Crystal, Space group, Functional, Remark, Result
NiPtPb₂ intermetallic, P3̄m1, DFT (r2SCAN), -, total magnetic moment 0.00 μB per formula unit
EuZnAlP₂ (europium zinc aluminum phosphide), Cm, DFT (PBE), another spin order may be lower, total magnetic moment 6.97 μB/formula unit
Rh₄AuSb₁₂ (rhodium gold antimonide), Im3̄, DFT (r2SCAN), -, total spin moment 0.00 μB per formula unit
BS, I4/m, r²SCAN+rVV10, -, magnetic moment per formula unit 0.00 μB
WCoP₂ (tungsten cobalt phosphide), P6₃/mmc, DFT (PBE), -, magnetic moment 0.00 μB/formula unit
NaLaTe₄ (sodium lanthanum telluride), P4/nbm, DFT (r2SCAN), -, total spin moment 0.00 μB per formula unit
CaMn₂P₂ (calcium manganese phosphide), I4/mmm, DFT (r2SCAN), -, total magnetic moment 0.00 μB/formula unit
Pd7Cd4Ga6, Im-3m, DFT (r2SCAN), -, total magnetic moment per formula unit 0.00 Bohr magnetons
BaTaO₃ (barium tantalum oxide), P6₃/mmc, DFT (r2SCAN), -, magnetic moment per formula unit 0.00 μB
RbOsTaO₆ (rubidium osmium tantalum oxide), Imma, r²SCAN+rVV10, -, total spin moment per formula unit 2.00 μB
Li2ThI6, P-31m, r²SCAN+rVV10, -, net magnetic moment 0.00 μB/formula unit
Ca2AlSi3, Imm2, DFT (r2SCAN), -, total magnetic moment 0.00 μB/formula unit
NiClI, R3m, hybrid DFT (HSE06), other calculations of this phase find no net moment, net moment per formula unit 2.00 μB
Cu2ZnNiTe4, I-42m, r²SCAN+rVV10, -, total spin moment 0.00 μB/formula unit
MgIn₂Te₃ (magnesium indium telluride), P3m1, r²SCAN+rVV10, -, total spin moment per formula unit 0.00 μB
alpha-ZrI₂, -, vdW-DF3-opt2, -, total spin moment 0.00 μB per formula unit
CrPd4Au4, I4/mmm, HSEsol, not the ground state, total magnetic moment per formula unit 4.09 Bohr magnetons
Cs₂SrCoF₆ (cesium strontium cobalt fluoride), Fm3̄m, r²SCAN+U, -, magnetic moment 3.0 μB per formula unit
Cr₅GaGe₂ (chromium gallium germanide), I4/mcm, DFT (r2SCAN), -, total spin moment per formula unit 0.00 μB
C₂SF₆, P2₁/m, r²SCAN+D4, -, total spin moment 0.00 μB/formula unit
Na(O₂)F₂, P1̄, r²SCAN+rVV10, -, magnetic moment 0.00 μB/formula unit
Cs4PbSi3, P-43n, hybrid DFT (HSE06), -, magnetic moment per formula unit 0.00 μB
NbNiPt₂ intermetallic, I4/mmm, r²SCAN+rVV10, -, magnetic moment per formula unit 0.00 μB
CoAl₂O₄ (cobalt aluminum oxide), Fd3̄m, DFT (r2SCAN), -, net moment 0.00 μB/formula unit
BaGd intermetallic, Pm3̄m, DFT (PBEsol), another spin order may be lower, magnetic moment 7.73 μB/formula unit
Ta₃Ni₅ intermetallic, P4/mmm, DFT (r2SCAN), -, magnetic moment per formula unit 0.95 μB
Bi₂VAlO₆ (bismuth vanadium aluminum oxide), P4/mmm, DFT (PBEsol), another spin order may be lower, total magnetic moment 1.69 μB per formula unit
KNa₂RuCl₆ (potassium sodium ruthenium chloride), R3, r²SCAN+rVV10, -, total magnetic moment 0.00 μB per formula unit
LaMnSbO₆, P312, PBEsol+U, other calculations of this phase find no net moment, magnetic moment 3.00 μB per formula unit
NiRh4CuGa2, P4/mmm, DFT (r2SCAN), -, total magnetic moment per formula unit 2.44 μB
CuBC4N4, P-43m, DFT (r2SCAN), -, magnetic moment per formula unit 0.00 μB
EuOBr, P4/nmm, r²SCAN+rVV10, the magnetic order is undecided, magnetic moment 6.0 μB per formula unit